Simulation summary

Formula & Symmetry & Case & Method & Remark & Result \\
\hline
K$_{6}$MoP$_{4}$ & P6$_{3}$mc & - & r2SCAN+rVV10 & - & conduction-band effective mass 2.10 m₀ \\
Ca$_{3}$Pd$_{2}$Au & P4/mmm & - & r2SCAN & - & 4d-projected electron count per Pd site in the occupied bands 9.7; barycentre of the filled part of the Pd 4d band referenced to the Fermi energy -2.72 eV; 5d-projected electron count per Au site in the occupied bands 9.8; barycentre of the filled part of the Au 5d band referenced to the Fermi energy -4.77 eV \\
Ca$_{4}$AgO$_{5}$ & I4/m & - & MACE-MPA-0 (machine-learned potential) & - & lowest ω$_{opt}$(Γ) (< 0 if imaginary) 125.3 1/cm \\
ZrHSeI & R3m & - & r2SCAN+rVV10 & - & in-plane (ab) hole effective mass 0.77 m₀; m$_{h}$* along c 1.8 m₀ \\
Zr4Zn2In5 & P2/m & - & r2SCAN & - & B$_{0}$ 98 GPa \\
Pd4SnSi3 & Pm & - & r2SCAN & - & ε$_{1}$ at 633 nm 3.3; dielectric loss factor ε″ at 633 nm wavelength 21 \\
Ag$_{2}$PdO$_{2}$ & Immm & n-type carriers & HSE06 with spin–orbit coupling & - & Seebeck coefficient (1e+18 cm⁻³ doping, 300 K) -419 uV/K; Seebeck coefficient (1e+19 cm⁻³ doping, 300 K) -227 uV/K; Seebeck coefficient (1e+20 cm⁻³ doping, 300 K) -76 uV/K; Seebeck coefficient (1e+21 cm⁻³ doping, 300 K) -34 uV/K \\
SrFe$_{3}$O(PO$_{4}$)$_{3}$ & P2$_{1}$/m & at a temperature of 300 K & r2SCAN+U & - & κ$_{L}$,a 1.8 W/(m K); κ$_{lat}$ (b axis) 4.0 W/(m K); κ$_{lat}$ (c axis) 1.7 W/(m K) \\
Ti2PtAgAl2 & P-6m2 & - & r2SCAN & - & small-sphere absorption in water over the 400–700 nm range 18 μm²/μm³; small-sphere absorption in water over the 700–1350 nm range 5.0 μm²/μm³ \\
AuAlTe2 & P42/m & Au vacancy, in the growth that favours it most & r2SCAN+rVV10 with HSE06 band edges & - & formation energy with the Fermi level at midgap 0.38 eV \\
In$_{2}$GaAs$_{2}$Sb & P1 & Sn atom occupying a Ga lattice site (next to 3 As and 1 Sb), 1/6 substitution & r2SCAN & - & lattice parameter a 4.386 Å; unit-cell edge length b 8.657 Å; unit cell dimension c 9.711 Å; mean dopant-site bond length (CN = 4) 2.752 Å; per-atom volume change ΔV/V$_{0}$ 1.764 % \\
Rb3PuO4(OH)2·H2O & P21/c & - & r2SCAN+U & - & atomic volume 14 Å³ per atom \\
CuTa2O6 & P-1 & (001) surface, 11.9 Å film & r2SCAN+D3(BJ)-ATM & not the ground state & valence band maximum below the vacuum level 5.4 eV \\
Mo2RhCo & Pmmm & +1.2% uniaxial strain along [001] & r2SCAN & - & lowest ω$_{opt}$(Γ) (< 0 if imaginary) 132.1 1/cm \\
ZrOSe(001) & P4/nmm & - & r2SCAN & - & surface energy per unit area 0.1 J m⁻² \\
Ba$_{18}$Y$_{11}$IrMo$_{6}$O$_{54}$ & P$\bar{1}$ & - & HSE06 & - & bandgap calculated with spin–orbit coupling (SOC) 1.37 eV \\
Mg8In7RuF40 & C2 & - & r2SCAN & the magnetic order is undecided & net spin moment 0.1 μB per atom \\
β-NaBH$_{4}$ & P4$_{2}$/nmc & - & r2SCAN & - & nearest-neighbour B–H distance 1.22 Å; nearest-neighbour Na–H distance 2.42 Å \\
Cd$_{4}$SnO$_{5}$ & I4/mmm & - & r2SCAN & - & crystallographic density D$_{x}$ 7.801 g/cm³; mean nearest-neighbour (NN) spacing 2.349 Å; lattice parameter a 3.392 Å; unit cell dimension c 23.98 Å; average O-site bond length (6 nearest neighbors) 2.399 Å \\
Mo$_{4}$FeB$_{3}$ & I4/mcm & - & r2SCAN & - & atomic volume 11 Å³ per atom \\
Cd5Te4S & R3m & - & r2SCAN & - & refractive index for light polarized perpendicular to the c axis 2.696; refractive index for polarisation parallel to the c-axis 2.706 \\
Cu$_{2}$Fe$_{2}$Ge$_{4}$O$_{13}$ & P2$_{1}$/m & - & r2SCAN+U & - & 4p-projected electron count per Ge site in the occupied bands 1.0; centroid of the occupied Ge 4p PDOS (E$_{VBM}$ = 0) -4.44 eV; 2p-projected electron count per O site in the occupied bands 5.1; centroid of the occupied O 2p PDOS (E$_{VBM}$ = 0) -2.80 eV \\
C$_{14}$N$_{2}$H$_{6}$SeS & P1 & at a pressure of 3 GPa & r2SCAN+D3(BJ) & - & lowest ω$_{opt}$(Γ) (< 0 if imaginary) 62.25 1/cm \\
BaMg$_{9}$Zn$_{2}$ & I4$_{1}$/amd & - & r2SCAN & - & imaginary dielectric function ε$_{2}$ (interband only) at 3 eV 6.2; imaginary dielectric function ε$_{2}$ (interband only) at 5 eV 1.4 \\